Computed values

TaMoN2 [P-6m2] was studied in vdW-DF-cx, where its cell volume V equals 41.52 Å³ and its number of formula units Z equals 1.
Within r²SCAN, Lu2CuO4 [Cmce] is found to have a unit-cell volume of 327.8 Å³ and a number of formula units Z of 4.
PrTh5H3Se10 [P21/m] was studied in r²SCAN, where its volume of the conventional unit cell equals 883.5 Å³, its number of atoms in the cell equals 38 and its volume per atom equals 23.25 Å³.
AlB3As4 [Imm2] was studied in PBE+D3(BJ), where its unit cell volume equals 305.6 Å³, its number of atoms in the cell equals 16 and its volume per atom equals 19.10 Å³.
Within LDA, TaInF5 [Immm] is found to have a unit cell volume of 251.9 Å³ and a number of formula units Z of 2.
Within vdW-DF-cx, RbSi3BP4 [P21/m] is found to have a unit cell volume of 400.3 Å³ and a number of atoms in the cell of 18.
Within r2SCAN+rVV10, RbNa2LaBr6 [R3] is found to have a conventional cell volume (hexagonal axes) of 1025 Å³ and a number of atoms in the cell of 30.
Within GGA-PBEsol, Lu2S2Te [P-3m1] is found to have a volume of the conventional unit cell of 121.5 Å³ and a number of formula units Z of 1.
VPbSSe3 [P3m1] was studied in PBE+D3(BJ), where its unit cell volume (Z = 1) equals 132.7 Å³.
Within r2SCAN+rVV10, CeNpSe2S [Cmcm] is found to have a conventional cell volume (Z = 4) of 536.6 Å³.
CdZnS2 [P3m1] was studied in PET-OMAD-S (machine-learned potential), where its unit cell volume equals 87.59 Å³ and its number of formula units Z equals 1.
Within HSE06, Ag15Hg2Al15O32 [R-3m] is found to have a cell volume V (hexagonal axes) of 2177 Å³ and a number of atoms in the cell of 192.
Within r²SCAN, Na5AgAs2S8 [Pm] is found to have a unit cell volume of 411.7 Å³ and a number of formula units Z of 1.
NaLi2KI4 [I-42m] was studied in SevenNet-0 (machine-learned potential), where its unit cell volume (16 atoms) equals 690.3 Å³.
Within GGA-PBEsol, SnAg3Au3In5 [P3m1] is found to have a cell volume V of 265.6 Å³, a number of atoms in the cell of 12 and a volume per atom of 22.13 Å³.
Within Stillinger-Weber (force field), Hg3Zn2Se5 [Imm2] is found to have a conventional cell volume of 517.2 Å³ and a number of formula units Z of 2.
Zr36CrGe17N18 [Amm2] was studied in GGA-PBEsol, where its conventional cell volume (Z = 2) equals 2228 Å³ and its volume per atom equals 15.47 Å³.
Within r²SCAN, Ba2SrIn2 [P-3m1] is found to have a volume of the conventional unit cell of 214.6 Å³, a number of atoms in the cell of 5 and a volume per atom of 42.92 Å³.
Ge3C [P21/m] was studied in PET-OMAD-S (machine-learned potential), where its volume of the conventional unit cell (Z = 2) equals 137.8 Å³.
Ca2BiPO6 [Cmc21] was studied in HSE06, where its volume of the conventional unit cell equals 572.6 Å³ and its number of formula units Z equals 4.
Within SG4, ordered Sn0.3125Ge0.625Si0.0625 [P3m1] is found to have a unit cell volume of 414.6 Å³ and a number of atoms in the cell of 16.
SnPt3Ge2 [P6/mmm] was studied in r2SCAN+rVV10, where its unit-cell volume equals 111.9 Å³ and its number of formula units Z equals 1.
Within PET-OMAD-S (machine-learned potential), anti-NiAs-type niobium mononitride is found to have a volume of the conventional unit cell (4 atoms) of 41.80 Å³.
Within GGA-PBEsol, MgSc5Zn4 [P4/mmm] is found to have a unit cell volume of 189.6 Å³ and a number of atoms in the cell of 10.